DFT-r2SCAN run on Cu4Pd15Mg (space group P4/mmm) finished: mean Bader charge (Mg) = 1.62 e, mean Bader charge (Pd) = -0.19 e, mean Bader charge (Cu) = 0.31 e
r2SCAN+rVV10 run on Al2Si2O9H4 (space group Cc) finished: mean Bader charge (Al) = 2.60 e, mean Bader charge (H) = 0.61 e, mean Bader charge (Si) = 3.35 e, mean Bader charge (O) = -1.59 e
DFT-r2SCAN run on CrAgKO4 (space group P21/m) finished: nearest neighbours (Cr–O) = 1.64 Å, nearest neighbours (Ag–O) = 2.28 Å, nearest neighbours (K–O) = 2.67 Å
r2SCAN with HSE06 band edges run on Cu3AgO2 (space group R-3m), interstitial Cu (Cu_i), defect formation energy minimized over growth conditions finished: formation energy with Fermi level at valence band top (charge 0) = 1.66 eV
DFT-HSE06 run on Zr in place of Co at the interface of CoSi2(001) on Si(001), sevenfold, 1.69×10¹⁴ per cm² (remark: another sort of site lies lower; the contact is strongly strained; a lone dopant may differ; an idealized interface; the same calculation in r2SCAN failed its lab check) finished: energy relative to the main interface site (in place of Co, in the interface) = 0.00 eV, energy relative to the main interface site (as an interstitial, in the interface) = -0.25 eV, energy relative to the main interface site (in place of Co, in the interior of CoSi2) = 3.16 eV
r2SCAN+U run on Ni5Se4O12Br2 (space group P-1) finished: density = 4.72 g/cm³, energy above competing phases = 0 meV/atom
r2SCAN+rVV10 run on Ti5NbC3 (space group C2/m) finished: work of adhesion to MgO(001) by r2SCAN+rVV10 = 1.84 J/m², wetting ratio with MgO(001) by r2SCAN+rVV10 = 0.31
SevenNet-0 (machine-learned potential) run on Mg2ZnCdO4 (space group P1), P1 order finished: formation energy = -1.9 eV per atom
r2SCAN+rVV10 run on R-3m Sr3V2O8(0001) on Pnna BiNbO4(010) finished: work of separation = 1.05 J/m², shortest distance across = 2.20 Å, interface dipole = -0.511 eV
SevenNet-0+D3(BJ) (machine-learned potential) run on Cd3CaF4Cl4 (space group Pm) finished: highest zone-centre vibration of the computed cell = 337.1 cm⁻¹, energy of mixing from CdFCl and CaFCl in the R-3m structure = -4.793 meV/atom
r2SCAN shifted to the HSE06 gap run on V4SrBaN8 (space group P-31m) finished: refractive index at 589 nm (across c) = 3.27, refractive index at 589 nm (along c) = 3.29
r2SCAN+U run on Mn2LaSr2O7 (space group I4/mmm) finished: interband ε2 (0.5 eV) = 1.9, interband ε2 (0.75 eV) = 2.0, interband ε2 (1 eV) = 1.6, interband ε2 (1.25 eV) = 1.3, interband ε2 (1.5 eV) = 1.4, interband ε2 (2 eV) = 1.5